[DFT (r2SCAN)] LaMnNi2 (space group R-3m, rhombohedral): conventional cell volume (hexagonal axes, Z = 9) = 589.0 Å³
[r²SCAN+rVV10] MgFe2SiP (space group I4mm, tetragonal): cell volume (Z = 2) = 130.8 Å³
[r²SCAN+rVV10] GaSiSb (space group Pmn2_1, orthorhombic): cell volume V = 303.6 Å³, number of atoms in the cell = 12, volume per atom = 25.30 Å³
[HSE12s] LuNi4Ge (space group F-43m, cubic): unit-cell volume = 314.6 Å³, number of formula units Z = 4, volume per atom = 13.11 Å³
[DFT (r2SCAN)] zirconium germanate (space group P4/nbm, tetragonal): unit-cell volume (12 atoms) = 124.3 Å³
[WC] HfZrTi2O8 (space group P-42m, tetragonal): unit cell volume = 124.1 Å³, number of formula units Z = 1
[DFT-PBEsol] Si2ZrO6 (space group Immm, orthorhombic): conventional cell volume = 179.3 Å³, number of atoms in the cell = 18
[rev-vdW-DF2] Sr2MgZnN (space group P4/mmm): unit cell volume = 119.1 Å³, number of atoms in the cell = 5
[r²SCAN+rVV10] RuRhInSb4 (space group P4mm, tetragonal): unit cell volume (7 atoms) = 159.7 Å³
[DFT-PBEsol] MoZn3 (space group Pm-3m): unit cell volume = 55.04 Å³, number of atoms in the cell = 4, volume per atom = 13.76 Å³
[DFT (r2SCAN)] CrRh8 (space group I4/mmm, tetragonal): unit cell volume = 242.3 Å³, number of formula units Z = 2
[PET-OMat-S (machine-learned potential)] MgCuPCl (space group P4/mmm): unit cell volume (Z = 1) = 70.60 Å³
[DFT (r2SCAN)] Tc5Si3 (space group I4/mcm, tetragonal): unit cell volume = 425.0 Å³, number of formula units Z = 4
[r²SCAN+rVV10] NiSe2 (space group P-3m1): cell volume V = 54.08 Å³, number of atoms in the cell = 3
[DFT (r2SCAN)] Ca2RhSi (space group Cmcm): cell volume V (Z = 4) = 351.4 Å³
[r²SCAN+SOC] In2LuAlS6 (space group R3, rhombohedral): volume of the conventional unit cell (hexagonal axes, 30 atoms) = 638.3 Å³
[DFT-PBEsol] Pt8Pd2ZnHg (space group I4/mmm, tetragonal): cell volume V = 363.1 Å³, number of formula units Z = 2
[r²SCANh] RbK2NaIn4O8 (space group R-3m, rhombohedral): volume of the conventional unit cell (hexagonal axes) = 674.9 Å³, number of formula units Z = 3
[SevenNet-l3i5 (machine-learned potential)] MoPd7 (space group I4/mmm, tetragonal): unit cell volume (16 atoms) = 246.5 Å³
[mBEEF] PdAgB2F8 (space group P-3m1, trigonal): unit cell volume = 180.8 Å³, number of formula units Z = 1
[hybrid DFT (HSE06)] Ba3Sr3ZrO8 (space group C2/m): unit cell volume = 573.0 Å³, number of formula units Z = 2, volume per atom = 19.10 Å³
[SevenNet-0 (machine-learned potential)] Ti7InN2 (space group Fm-3m, cubic): cell volume = 590.8 Å³, number of atoms in the cell = 40
[DFT-PBEsol] rhodium (space group P6_3/mmc, hexagonal): volume of the conventional unit cell (4 atoms) = 54.06 Å³
[DFT (r2SCAN)] Sr2MoO5 (space group P1, triclinic): cell volume = 525.8 Å³, number of atoms in the cell = 32